First-principles data

r²SCAN+D4 gives half-Heusler PtYSb a unit cell volume of 283.0 Å³ and a number of atoms in the cell of 12.

GGA-PBE gives ZrHfSi<sub>2</sub>O<sub>8</sub> (I-4m2) a unit cell volume of 265.8 Å³ and a number of formula units Z of 2.

SevenNet-0 (machine-learned potential) predicts that AlTi<sub>2</sub>O<sub>5</sub> (Cmcm) has a conventional cell volume (32 atoms) of 356.7 Å³.

GGA-PBE gives Mn<sub>8</sub>La<sub>3</sub>B<sub>6</sub> (Fmmm) a unit cell volume of 877.9 Å³, a number of formula units Z of 4 and a volume per atom of 12.91 Å³.

SevenNet-l3i5 (machine-learned potential) gives ordered Hf<sub>0.5</sub>Zr<sub>0.5</sub>O<sub>2</sub> (R-3m) a unit cell volume (hexagonal axes) of 200.5 Å³ and a number of atoms in the cell of 18.

r²SCAN gives scheelite-type VScO<sub>4</sub> a volume of the unit cell of 251.6 Å³, a number of formula units Z of 4 and a volume per atom of 10.48 Å³.

GGA-PBEsol predicts that Zn<sub>2</sub>MgLa (Amm2) has a volume of the unit cell (Z = 2) of 180.4 Å³.

r²SCAN gives Co<sub>2</sub>V<sub>3</sub>PN (P4/mmm) a unit cell volume (Z = 1) of 77.70 Å³.

GGA-PBEsol gives Rb₂AsBr₅ (I4mm) a volume of the conventional unit cell (16 atoms) of 569.4 Å³.

GGA-PBEsol predicts that CdZn₃SeTeS₂ (Pmm2) has a unit-cell volume of 186.8 Å³ and a number of formula units Z of 1.

GGA-PBE gives B1 BaO a cell volume V (Z = 4) of 174.6 Å³.

r²SCAN predicts that CdPbSSe (Pmm2) has a volume of the unit cell (4 atoms) of 128.4 Å³ and a volume per atom of 32.11 Å³.

GGA-PBEsol gives VGa<sub>3</sub>O<sub>7</sub> (R3m) a cell volume V (hexagonal axes, 33 atoms) of 394.5 Å³.

mBEEF gives ZnInCaSi<sub>2</sub> (I-4m2) a cell volume of 208.7 Å³, a number of atoms in the cell of 10 and a volume per atom of 20.87 Å³.

r²SCAN+rVV10 gives WTe<sub>3</sub>O<sub>12</sub> (R-3) a conventional cell volume (hexagonal axes, Z = 3) of 580.8 Å³.

PBE+D3(BJ) gives Sn<sub>2</sub>Hf<sub>2</sub>S<sub>3</sub>Se<sub>5</sub> (Pm) a conventional cell volume of 290.5 Å³, a number of formula units Z of 1 and a volume per atom of 24.21 Å³.

GGA-PBE gives Ta<sub>7</sub>GeTe<sub>2</sub> (Pmma) a unit cell volume of 412.2 Å³ and a number of formula units Z of 2.

r²SCAN+rVV10 gives MgSn3Br8 (R-3m) a unit cell volume (hexagonal axes, Z = 3) of 1143 Å³ and a volume per atom of 31.74 Å³.

r²SCAN+rVV10 gives HgRb<sub>6</sub>O<sub>2</sub> (P-31m) a volume of the conventional unit cell (9 atoms) of 367.7 Å³.

MACE-MPA-0+D3(BJ) (machine-learned potential) predicts that ZnCd<sub>4</sub>Se<sub>4</sub>Te (R3m) has a unit cell volume (hexagonal axes) of 864.1 Å³ and a number of formula units Z of 3.

SevenNet-l3i5 (machine-learned potential) predicts that BiTe (Fm-3m) has a conventional cell volume (Z = 4) of 275.8 Å³.

GGA-PBE predicts that Al<sub>2</sub>CuPt (P-3m1) has a volume of the conventional unit cell of 66.15 Å³ and a number of atoms in the cell of 4.

HSE gives Ta2Li (P21/m) a conventional cell volume of 108.0 Å³, a number of atoms in the cell of 6 and a volume per atom of 18.00 Å³.

PET-OMAD-S (machine-learned potential) gives ordered Ga<sub>0.5</sub>Al<sub>0.5</sub>Sb (R3m) a cell volume V (hexagonal axes) of 346.0 Å³ and a number of atoms in the cell of 12.